Simulation summary

CuPd(110) on a monoclinic tungsten trioxide-type tungsten trioxide (010) substrate was studied in r2SCAN+rVV10 with HSE06 band edges, where its φ_Bn equals 0.10 eV.
Y5ZrRu6 in Immm was studied in r²SCAN, where its color coordinate L* equals 72, its a* value equals 3, its CIELAB yellow-blue coordinate b* equals 9 and its C* (CIELAB color) equals 10.
The (0001) surface of HfZr2N in P63/mmc was studied in r2SCAN+rVV10, where its surface formation energy equals 2.23 J/m².
GeSiC2 in R3m (under 20 GPa) was studied in r²SCAN, where its theoretical band gap equals 0.37 eV.
W3Ni2Ir2 in Cmmm was studied in r²SCAN (remark: metallic, and in good metals electrons carry most of the heat), where its B/G equals 2.10, its longitudinal acoustic velocity equals 5.40 km/s, its speed of sound (transverse waves) equals 2.91 km/s, its mean sound velocity v_m equals 3.25 km/s, its characteristic Debye temperature Θ equals 405 K and its minimum lattice thermal conductivity equals 1.1 W/m·K.
the HfTiSiN4 (001) surface in P4_122 was studied in r²SCAN, where its surface formation energy equals 1.56 J/m².
Within MVS, Ga2BN2As in Imm2 is found to have a m_e* of 0.33 m_0.
Within r2SCAN with HSE06 band edges, antimony incorporated on the arsenic sublattice (Sb_As) in orthorhombic arsenic anhydride (Wyckoff position 4a at (0.12, 0.65, 0.9), chemical potentials set by the host's decomposition phases) is found to have an E_form (E_F at midgap) of 0.24 eV.
Ta5Mo4Zn in P4/mmm was studied in r²SCAN, where its absorptive part of the interband relative permittivity at 0.5 eV equals 100, its absorptive part of the interband relative permittivity at 0.75 eV equals 61, its absorptive part of the interband relative permittivity at 1 eV equals 41, its absorptive part of the interband relative permittivity at 1.25 eV equals 34, its absorptive part of the interband relative permittivity at 1.5 eV equals 28 and its absorptive part of the interband relative permittivity at 2 eV equals 25.
Within r2SCAN+U, BaFeP2O7 in P21/c is found to have a C11 of 103 GPa, a C12 of 48.3 GPa, a C13 of 42.2 GPa, a C22 of 144 GPa, a C23 of 43.7 GPa and a C33 of 87.6 GPa.
InP4N7 in Pmn2_1 was studied in r²SCAN, where its percent change in lattice parameter a per 1% change in volume equals 0.32, its per cent change in b-axis length for a unit-cell volume change of 1 per cent equals 0.36 and its percent change in lattice parameter c per 1% change in volume equals 0.33.
SrCaMgPd2 in Pnma was studied in r²SCAN, where its ΔE_f equals -0.53 eV atom⁻¹.
Within r2SCAN+rVV10, CaGa2Se4 in I422 is found to have an E_above_hull of 34 meV/atom, an E_coh per atom of 3.86 eV atom⁻¹ and a theoretical density of 4.74 g/cm³. As measured, CaGa2Se4 (BaIn2Se4 type, Fddd) has a density of 4.68 g/cm³ (directly measured density).
Within r2SCAN+U, RbK2VF6 in P21/c is found to have a magnetic moment per atom of 0.20 Bohr magnetons per atom.
Within r²SCAN, the Y6Co3Ni (001) surface in Cm is found to have a surface formation energy of 0.73 J/m².
Within r2SCAN+rVV10, Ca(N2H4)2(BH4)2 in C2/m is found to have an average Ca vibrational frequency ω_av of 190 cm⁻¹, an average B vibrational frequency ω_av of 552 cm⁻¹, an average N vibrational frequency ω_av of 593 cm⁻¹ and an average H vibrational frequency ω_av of 1533 cm⁻¹.
Within r²SCAN, Sc4ZrAl2 in R-3m is found to have a main component V_zz of the EFG tensor at Zr of -0.55 ×10²¹ V/m², an electric field gradient asymmetry η at the zirconium nucleus of 0.00, a magnitude of the Zr quadrupole coupling constant of 2.34 MHz, a highest NQR transition frequency for Zr of 0.703 MHz, a main component V_zz of the EFG tensor at Al of 0.70 ×10²¹ V/m² and an electric field gradient asymmetry η at the aluminum nucleus of 0.00.
Within r2SCAN+rVV10, Tl2BaTe2 in R-3m (temperature: 300) is found to have a r2SCAN BTE lattice thermal conductivity along c at room temperature of 0.70 W/m·K.
Within r2SCAN+U, Co3Se4O10Cl2 in C2/m is found to have an average on-site force constant of Co of 139 N/m, an average on-site force constant of Se of 515 N/m, an average on-site force constant of Cl of 80 N/m and an average on-site force constant of O of 226 N/m.
Within r²SCAN, Ti3VNi12 in P4/mmm is found to have a Drude plasma frequency of 2.44 eV, a Fermi velocity v_F (rms) of 3.06 ×10⁵ m/s, an electrical resistivity times electron MFP of 33.8 ×10⁻¹⁶ Ω m², a min. plasma freq. of 2.17 eV, a maximum Drude plasma frequency of 2.56 eV and a resistivity–mean free path product along the best axis of 28.3 ×10⁻¹⁶ Ω m².
Within HSE06, Ga2Al4O8(O2) in Pnnm is found to have a theoretical lowest direct bandgap of 5.72 eV and a theoretical fundamental gap including spin–orbit effects of 5.66 eV.
Within r2SCAN+U, Mn6OF11 in Amm2 is found to have a volume of 12.8 Å3/atom.
Within rMS-RPBEl, Ru2Si in P-62m is found to have a volume of 13.4 Å3/atom.
Within HSE06, GaAl2BO6 in Pnma is found to have a theoretical band gap of 6.36 eV.